Computed values

crystal	space group	theory	remark	result
Ge2S2SeSn2Te	#25	MACE-MPA-0 (machine-learned potential)	-	unit cell volume (16 atoms) 421.7 Å³; volume per atom 26.36 Å³
O8Pb2SiSn	#12	HSE06	-	volume of the conventional unit cell 280.0 Å³; number of atoms in the cell 24
MnPt7	#123	r2SCAN	-	cell volume V (Z = 1) 121.0 Å³
AgAu3La2Y6	#107	SOGGA	-	volume of the conventional unit cell (Z = 2) 616.4 Å³
CrNa2O4Rb	#121	r2SCAN+U	-	cell volume (Z = 2) 248.3 Å³
S2SnTa	#194	PBEsol	-	unit-cell volume (8 atoms) 163.4 Å³
F6GaKPb	#149	r2SCAN	-	cell volume (Z = 1) 159.5 Å³; volume per atom 17.72 Å³
CaLi2N6Na2Si2Sr2	#8	HSEsol	-	conventional cell volume 397.5 Å³; number of atoms in the cell 30; volume per atom 13.25 Å³
ThCr2Si2-type Pd2Sb2Sr	-	rev-vdW-DF2	-	unit cell volume (10 atoms) 246.7 Å³
In3NP2	#44	r2SCAN	-	unit cell volume 262.7 Å³; number of atoms in the cell 12
Mg4MnS5	#156	SevenNet-l3i5 (machine-learned potential)	-	cell volume V (Z = 2) 456.2 Å³; volume per atom 22.81 Å³
SiO2 (silica)	#5	PBE+D3	-	unit cell volume 346.0 Å³; number of atoms in the cell 24
CdPtTi6	#200	r2SCAN	-	volume of the unit cell 132.8 Å³; number of formula units Z 1; volume per atom 16.60 Å³
B3N6NaSr4	#229	PBEsol	-	unit cell volume (Z = 2) 419.4 Å³; volume per atom 14.98 Å³
Au3Hf2Li	#99	OFR2	-	unit cell volume (Z = 1) 105.3 Å³; volume per atom 17.55 Å³
AgB12BiHf7	#156	r2SCAN	-	unit cell volume 246.8 Å³; number of formula units Z 1; volume per atom 11.75 Å³
YNi3Cu2	P6/mmm	r2SCAN	-	unit cell volume (6 atoms) 81.87 Å³; volume per atom 13.64 Å³
Cs2HfO3	#63	r2SCAN+rVV10	-	cell volume (Z = 4) 601.4 Å³
Ir3Sr	#166	r2SCAN	-	unit cell volume (hexagonal axes, 36 atoms) 669.6 Å³
CdO (cadmium oxide)	#156	PET-MAD-S 1.6 (machine-learned potential)	-	volume of the unit cell (Z = 5) 162.4 Å³
InIr2Ta	#123	r2SCAN	-	unit-cell volume (4 atoms) 66.85 Å³
ReS3SeW	#156	PBE+D3(BJ)	-	cell volume V 108.0 Å³; number of formula units Z 1
S7Sn3TeTi	#156	BEEF-vdW	doubtful: it relaxed to a cell whose proportions differ from the given one's by over 8%	unit cell volume 307.5 Å³; number of formula units Z 1
CaKPS4	#11	r2SCAN+rVV10	-	unit cell volume (Z = 2) 340.5 Å³; volume per atom 24.32 Å³
HfSiO4 (hafnium silicate)	#3	PBEsol	-	unit-cell volume (18 atoms) 278.3 Å³; volume per atom 15.46 Å³
Cd2Mg2S3Se	R3m	r2SCAN	-	unit cell volume (hexagonal axes) 597.9 Å³; number of atoms in the cell 24
GaAl4P5	Imm2	PET-OMAD-S+D3(BJ) (machine-learned potential)	-	unit cell volume 397.7 Å³; number of atoms in the cell 20
Pt2TaW5	#115	PET-OMAD-S (machine-learned potential)	-	volume of the conventional unit cell (8 atoms) 125.8 Å³; volume per atom 15.72 Å³
AlPbZr4	#187	PBEsol	-	conventional cell volume (6 atoms) 126.5 Å³; volume per atom 21.08 Å³
Mo8TiV3	#115	r2SCAN	-	unit cell volume 196.5 Å³; number of formula units Z 1; volume per atom 16.37 Å³
GeN4Si2	#11	PET-OMAD-S (machine-learned potential)	-	volume of the unit cell (Z = 2) 155.2 Å³; volume per atom 11.09 Å³
PtSn4	#68	PBEsol	-	cell volume V 468.8 Å³; number of atoms in the cell 20; volume per atom 23.44 Å³